{"compound": "Sc4SiTe", "space_group": "C2/c", "method": "r²SCAN", "mean Sc Bader volume [Å3]": 16.3, "mean Si Bader volume [Å3]": 28.5, "mean Te Bader volume [Å3]": 36.4}
{"compound": "trigonal CsO6SbTe", "space_group": "#149", "method": "r²SCAN", "per-atom electron population of the occupied Te(5s) states": 0.8, "barycentre of the filled part of the Te 5s band referenced to the valence band edge Ev [eV]": -9.12, "per-atom electron population of the occupied Te(5p) states": 1.3, "barycentre of the filled part of the Te 5p band referenced to the valence band edge Ev [eV]": -4.64, "per-atom electron population of the occupied O(2p) states": 5.0, "barycentre of the filled part of the O 2p band referenced to the valence band edge Ev [eV]": -1.80}
{"compound": "boron-carbon-nitrogen-hydrogen glass (35 at.% B, 28 at.% C, 27 at.% N and 10 at.% H, ρ = 2.895 g/cm³)", "method": "r²SCAN", "remark": "a learned potential made the glass", "dielectric constant κ (static)": 9.241}
{"compound": "tetragonal AgPd2", "space_group": "#139", "method": "r²SCAN", "N(EF) [per eV per atom]": 0.74}
{"compound": "rhombohedral Ag3I8Np", "space_group": "#166", "method": "r2SCAN+rVV10", "iodine 5p band centre (filled states only, Fermi level at zero) [eV]": -2.15}
{"compound": "luzonite-type Ga3InP4", "method": "PBEsol", "volume [Å³/atom]": 21.4}
{"compound": "monoclinic FeTaTe3", "space_group": "#11", "method": "r2SCAN+rVV10", "net magnetization [Bohr magnetons per atom]": 0.00}
{"compound": "orthorhombic Ag3Ca4Li", "space_group": "#25", "method": "r²SCAN", "⟨q_Bader⟩(Li) [e]": 0.82, "⟨q_Bader⟩(Ca) [e]": 1.28, "⟨q_Bader⟩(Ag) [e]": -1.88}